First-principles data

InPdSr in Pnma by r²SCAN -> energy above hull (E_hull) 0.0 meV atom⁻¹, atomisation energy per atom 3.49 eV/atom, N(E_F) 0.49 per eV per atom, unenhanced Sommerfeld coefficient γ 3.48 mJ/(mol K²), density 6.86 g cm⁻³
Ag7Cu2Pd2 in C2/m by r²SCAN -> energy above hull (E_hull) 103 meV atom⁻¹, atomisation energy per atom 3.24 eV/atom, N(E_F) 0.27 per eV per atom, unenhanced Sommerfeld coefficient γ 7.2 mJ/(mol K²), density 10.14 g cm⁻³
Al3Pt12Fe in P4/mmm by r²SCAN -> energy above hull (E_hull) 12 meV atom⁻¹, atomisation energy per atom 5.84 eV/atom, N(E_F) 0.69 per eV per atom, unenhanced Sommerfeld coefficient γ 26.1 mJ/(mol K²), density 17.5 g cm⁻³, spin-orbit-corrected formation energy per atom -0.590 eV/atom
Sn4PtIr in P4/mmm by r²SCAN -> energy above hull (E_hull) 0.0 meV atom⁻¹, atomisation energy per atom 4.70 eV/atom, N(E_F) 0.22 per eV per atom, unenhanced Sommerfeld coefficient γ 3.06 mJ/(mol K²), density 10.87 g cm⁻³, spin-orbit-corrected formation energy per atom -0.374 eV/atom
SnGa2Au4Ca in R-3m by r²SCAN -> energy above hull (E_hull) 84 meV atom⁻¹, atomisation energy per atom 3.45 eV/atom, N(E_F) 0.28 per eV per atom, unenhanced Sommerfeld coefficient γ 5.28 mJ/(mol K²), density 10.87 g cm⁻³, spin-orbit-corrected formation energy per atom -0.368 eV/atom
NbAu8 in I4/mmm by r²SCAN -> energy above hull (E_hull) 73 meV atom⁻¹, atomisation energy per atom 3.74 eV/atom, N(E_F) 0.41 per eV per atom, unenhanced Sommerfeld coefficient γ 8.73 mJ/(mol K²), density 17.31 g cm⁻³, spin-orbit-corrected formation energy per atom 0.008 eV/atom
Ga2InRhSc4 in R-3m by r²SCAN -> energy above hull (E_hull) 74 meV atom⁻¹, atomisation energy per atom 4.38 eV/atom, N(E_F) 0.45 per eV per atom, unenhanced Sommerfeld coefficient γ 8.40 mJ/(mol K²), density 5.84 g cm⁻³
Al3MoTi2 in Cmmm by r²SCAN -> energy above hull (E_hull) 35 meV atom⁻¹, atomisation energy per atom 4.68 eV/atom, N(E_F) 0.57 per eV per atom, unenhanced Sommerfeld coefficient γ 8.10 mJ/(mol K²), density 4.83 g cm⁻³
AlAu2Sc3 in P4/mmm by r²SCAN -> energy above hull (E_hull) 39 meV atom⁻¹, atomisation energy per atom 4.48 eV/atom, N(E_F) 0.51 per eV per atom, unenhanced Sommerfeld coefficient γ 7.20 mJ/(mol K²), density 7.93 g cm⁻³, spin-orbit-corrected formation energy per atom -0.752 eV/atom
ScFe4Ga4Al4 in I4/mmm by r²SCAN -> energy above hull (E_hull) 7 meV atom⁻¹, atomisation energy per atom 4.04 eV/atom, N(E_F) 0.49 per eV per atom, unenhanced Sommerfeld coefficient γ 14.9 mJ/(mol K²), density 5.87 g cm⁻³
Ru3Sr4O12 in Pmn21 by r²SCAN -> energy above hull (E_hull) 12 meV atom⁻¹, atomisation energy per atom 5.22 eV/atom, N(E_F) 0.28 per eV per atom, unenhanced Sommerfeld coefficient γ 12.5 mJ/(mol K²), density 5.79 g cm⁻³
CoY2Ca in C2/m by r²SCAN -> energy above hull (E_hull) 45 meV atom⁻¹, atomisation energy per atom 3.78 eV/atom, N(E_F) 0.76 per eV per atom, unenhanced Sommerfeld coefficient γ 7.16 mJ/(mol K²), density 3.95 g cm⁻³
CaCu2Si in R-3m by r²SCAN -> energy above hull (E_hull) 14 meV atom⁻¹, atomisation energy per atom 3.96 eV/atom, N(E_F) 0.32 per eV per atom, unenhanced Sommerfeld coefficient γ 3.04 mJ/(mol K²), density 4.54 g cm⁻³
MoCu2CsBr8 in C2/m by r2SCAN+U+rVV10 -> energy above hull (E_hull) 105 meV atom⁻¹, N(E_F) 0.25 per eV per atom, unenhanced Sommerfeld coefficient γ 7.1 mJ/(mol K²), density 4.41 g cm⁻³
VNb3S8 in R-3m by r2SCAN+rVV10 -> energy above hull (E_hull) 64 meV atom⁻¹, atomisation energy per atom 5.31 eV/atom, N(E_F) 0.40 per eV per atom, unenhanced Sommerfeld coefficient γ 11.4 mJ/(mol K²), density 4.10 g cm⁻³
Hf2CaN3 in Immm by r²SCAN -> energy above hull (E_hull) 197 meV atom⁻¹, atomisation energy per atom 6.53 eV/atom, N(E_F) 0.32 per eV per atom, unenhanced Sommerfeld coefficient γ 4.56 mJ/(mol K²), density 8.65 g cm⁻³, spin-orbit-corrected formation energy per atom -1.663 eV/atom
Pt3RhLa2Sb4 in P-4m2 by r²SCAN -> energy above hull (E_hull) 49 meV atom⁻¹, atomisation energy per atom 5.01 eV/atom, N(E_F) 0.40 per eV per atom, unenhanced Sommerfeld coefficient γ 9.4 mJ/(mol K²), density 10.6 g cm⁻³, spin-orbit-corrected formation energy per atom -0.936 eV/atom
Au10LaBa in Pmmm by r²SCAN -> energy above hull (E_hull) 37 meV atom⁻¹, atomisation energy per atom 3.83 eV/atom, N(E_F) 0.46 per eV per atom, unenhanced Sommerfeld coefficient γ 13.2 mJ/(mol K²), density 14.35 g cm⁻³, spin-orbit-corrected formation energy per atom -0.498 eV/atom
Pt4Y5 in Pnma by r²SCAN -> energy above hull (E_hull) 9 meV atom⁻¹, atomisation energy per atom 6.04 eV/atom, N(E_F) 0.71 per eV per atom, unenhanced Sommerfeld coefficient γ 14.94 mJ/(mol K²), density 9.79 g cm⁻³, spin-orbit-corrected formation energy per atom -1.205 eV/atom
CrCo2Ir in Ama2 by r²SCAN -> energy above hull (E_hull) 103 meV atom⁻¹, atomisation energy per atom 5.04 eV/atom, N(E_F) 0.62 per eV per atom, unenhanced Sommerfeld coefficient γ 5.88 mJ/(mol K²), density 12.27 g cm⁻³, spin-orbit-corrected formation energy per atom -0.024 eV/atom
Zn3RhCa2 in P63/mmc by r²SCAN -> energy above hull (E_hull) 0.0 meV atom⁻¹, atomisation energy per atom 2.78 eV/atom, N(E_F) 0.56 per eV per atom, unenhanced Sommerfeld coefficient γ 7.86 mJ/(mol K²), density 5.62 g cm⁻³
NbMn2Si in Fm-3m by r²SCAN -> energy above hull (E_hull) 232 meV atom⁻¹, atomisation energy per atom 4.61 eV/atom, N(E_F) 0.34 per eV per atom, unenhanced Sommerfeld coefficient γ 3.16 mJ/(mol K²), density 6.83 g cm⁻³
AuCuPt in Cmcm by r²SCAN -> energy above hull (E_hull) 63 meV atom⁻¹, atomisation energy per atom 4.39 eV/atom, N(E_F) 0.42 per eV per atom, unenhanced Sommerfeld coefficient γ 3.00 mJ/(mol K²), density 16.95 g cm⁻³, spin-orbit-corrected formation energy per atom -0.059 eV/atom
Al3NiZr3Si2 in P-62m by r²SCAN -> energy above hull (E_hull) 44 meV atom⁻¹, atomisation energy per atom 5.40 eV/atom, N(E_F) 0.56 per eV per atom, unenhanced Sommerfeld coefficient γ 11.88 mJ/(mol K²), density 5.28 g cm⁻³